Simulation summary

At the DFT (r2SCAN) level, Al₃AcSrO₇ (Cmm2) shows an RMS atomic displacement (Sr, a axis, 298 K) of 0.070 Å, a root-mean-square displacement of strontium atoms along b at 298 K of 0.096 Å, a root-mean-square displacement of strontium along the c axis at 298 K of 0.082 Å, an RMS atomic displacement (Al, a axis, 298 K) of 0.067 Å, a root-mean-square displacement of aluminum atoms along b at 298 K of 0.067 Å and a root-mean-square displacement of aluminum along the c axis at 298 K of 0.068 Å.
At the r2SCAN+U level, TiAlFeO₅ (Cmc2₁) shows a shear modulus of elasticity of 87 GPa and a modulus of elasticity of 229 GPa.
At the DD-RSH-CAM with spin-orbit coupling level, BiRbO₂ (C2/c) shows a calculated Eg^dir − Eg (DD-RSH-CAM) of 0.00 eV.
At the r2SCAN+rVV10 level, BaK₃Cs₄Cl₈ (R3̄m) shows an average interband contribution to Im(ε) in the 800–2500 nm range of 0.10.
At the DFT (r2SCAN) level, InCd₂Pd₃ (Cmmm) shows a width of the photon-energy range with hyperbolic dispersion of 0.00 eV and an average interband contribution to Im(ε) in the 800–2500 nm range of 9.3.
At the hybrid DFT (HSE06) level, AsPO4 (P21/m) shows a calculated VBM–CBM gap of 6.1 eV.
According to HSE06 + spin-orbit coupling, electrons in Ba2ZnUO6 (Fm-3m) (remark: The electrons are so heavy that they may hop rather than move in bands, which the calculation assumes) has a (PF/τ)_max (300 K) of 0.33 ×10¹⁰ W/(m K² s), a (PF/τ)_max (600 K) of 0.17 ×10¹⁰ W/(m K² s) and a (PF/τ)_max (900 K) of 0.12 ×10¹⁰ W/(m K² s).
According to r2SCAN+U, PdFeRbF₆ (P312) has an iron site moment of 4.09 μ_B and a palladium site moment of -1.42 μ_B.
According to DFT (r2SCAN), PdNdGe₂ (Cmcm) has a 4p orbital population per Ge atom (occupied states) of 2.8 and a barycentre of the filled part of the Ge 4p band referenced to the Fermi energy of -3.24 eV.
According to DFT (r2SCAN), Zn₈PdSc₃ (R3m) has a Vzz(Pd) of 1.36 ×10²¹ V/m², a Pd-site field-gradient asymmetry parameter of 0.00, an absolute value of eQV_zz/h at the palladium nucleus of 21.6 MHz and a highest NQR transition frequency for Pd of 6.49 MHz.
At the DFT (r2SCAN) level, In₈MgLa₂ (P4/mmm) shows a ρλ product along the least favorable axis of 16.7 ×10⁻¹⁶ Ω m².
At the r2SCAN+rVV10 level, SnCuGdTe₃ (Cmcm) shows a magnitude of the Gd spin magnetic moment with spin-orbit coupling of 7.00 μ_B.
According to r2SCAN shifted to the HSE06 gap, Mg3NpZr2N6 (C2/m) has a long-wavelength limit of the optical refractive index n∞ of 2.93, an ion-clamped dielectric constant of 8.60, an index of refraction at 589 nm of 2.76, a double refraction at long wavelengths of 0.573, a birefringence at 589 nm of 0.353 and a direct absorption edge (α = 1 μm⁻¹) of 1.27 eV.
At the r2SCAN+rVV10 level, NbAs (I4₁md) shows a bandwidth of hyperbolic dispersion of 0.00 eV, a CIE 1976 a,b chroma of 3, a L* of 75, an a* (CIE 1976 L*a*b*) of 2, a CIELAB yellow-blue coordinate b* of 3 and an α_sol (flat surface) of 49 %.
At the DFT (PBEsol) level, SnCdCuAgSe₄ (I4̄) shows an E_form of -0.3 eV atom⁻¹.
At the DFT (r2SCAN) level, Al₃Cu₂Y₂ (C2/m) shows a bare plasma frequency ωpl of 3.64 eV, a root-mean-square Fermi velocity of 4.82 ×10⁵ m/s, a ρ0 × λ of 19.4 ×10⁻¹⁶ Ω m², a minimum unscreened plasma frequency of 2.88 eV, a Drude plasma energy (maximum over directions) of 3.98 eV and a resistivity–mean free path product along the best axis of 16.3 ×10⁻¹⁶ Ω m².
At the DFT (r2SCAN) level, V14WFe (Cmmm) shows a ⟨q_Bader⟩(V) of 0.17 e, a ⟨q_Bader⟩(W) of -1.28 e and a ⟨q_Bader⟩(Fe) of -1.03 e.
According to DFT (r2SCAN), SnPt₂Ti₂Ge (Pm) has an electron effective mass at 7° from [101] of 0.72 m₀ and an electron mass transverse to that direction of 0.81 m₀.
According to DFT (r2SCAN), Ag₄La₃Si₂ (C2/m) has an ε′(633 nm) of -2.0 and an imaginary permittivity ε″ at 633 nm of 15.
According to PET-OMat-S (machine-learned potential), CoMgLi₂N₂ (R3m) (remark: not the ground state) has a c44 of 96.19 GPa, a νH of 0.211, a longitudinal sound velocity vl (polycrystalline) of 7.567 km/s, an isotropic aggregate VS of 4.579 km/s and a Debye temperature (elastic) of 706.7 K.
According to DFT (r2SCAN), an aragonite-type LaBO₃(1 0 1) slab (terminated by 2 O over La, from the bulk band edges) has a valence band maximum below the vacuum level of 5.9 eV.
According to r2SCAN+rVV10, an I4/mcm Ta₂Ni(211)/Fm3̄m TiC(100) junction has a W_sep of 3.77 J/m^2, a closest atomic contact across the interface of 1.92 Å and a work function of Ta₂Ni minus that of TiC of -0.102 eV.
At the PET-OMat-S (machine-learned potential) level, NbMoTiC₃ (C2) shows a cell volume per atom of 11 A^3/atom.
At the r2SCAN + spin-orbit coupling level, ZnKAs (P6₃/mmc) (remark: The undoped crystal's own electrons and holes change the coefficient by 10 μV/K or more up to 10¹⁸ per cm³ at 900 K, and the second set's often at heavier doping and lower temperature too. Those values hang on the gap, and on giving electrons and holes the same relaxation time. r2SCAN usually makes a gap too narrow. HSE06 gives these bands a gap of 1.15 eV) shows an intrinsic conductivity per unit relaxation time (σ/τ) at T = 600 K of 0.0010 ×10¹⁸ per Ω m s and an intrinsic conductivity per unit relaxation time (σ/τ) at T = 900 K of 0.029 ×10¹⁸ per Ω m s.
According to DD-RSH-CAM, a native Ag interstitial in AgMoO₆P (P2₁/c) (remark: further charges may be stable) has an ε(2+/+) − Ev of 0.47 eV, an Ec − ε(2+/+) of 4.36 eV, an ε(+/0) − Ev of 3.45 eV and an Ec − ε(+/0) of 1.37 eV.
At the r2SCAN+U+rVV10 level, FeBrCl (Cmc2₁) shows an electron band mass of 2.10 m₀.
At the r2SCAN with the coupling to phonons level, NiY₄S₃ (R3̄m) (spin-orbit: if heavy) shows a Sommerfeld constant from r2SCAN with any spin-orbit coupling correction included of 21.94 mJ/(mol K²).
According to DFT (r2SCAN), ZnAl2Se4 (P-42m) has a K/G of 1.71, a speed of longitudinal sound waves of 4.55 km/s, a shear-wave speed cs of 2.61 km/s, an average speed of sound of 2.90 km/s, a Debye temperature of 299 K and a minimal lattice thermal conductivity (k_min) of 0.65 W/m·K.
At the DFT (r2SCAN) level, ZnCo₂La₅ (I4/mcm) shows a nearest-neighbour bond length d(La–Co) of 2.97 Å and a nearest-neighbour bond length d(La–Zn) of 3.29 Å.
At the DFT (r2SCAN) level, Ca2PdSn2 (P4/mbm) shows a volume-normalized absorption cross section of a small nanosphere in water (400–700 nm) of 21 μm²/μm³ and a volume-normalized absorption cross section of a small nanosphere in water (700–1350 nm) of 3.1 μm²/μm³.
According to DFT (r2SCAN), Pd₄Ba₂SbAs₃ (P4̄m2) has an absolute value of eQV_zz/h at the antimony nucleus of 319 MHz and a highest NQR transition frequency for Sb of 95.7 MHz.
At the DFT (PBEsol) level, Zr2Nb2CN (P2/m) (remark: without LO-TO splitting) shows a maximum zone-center phonon frequency (no LO-TO splitting) of 649 cm⁻¹.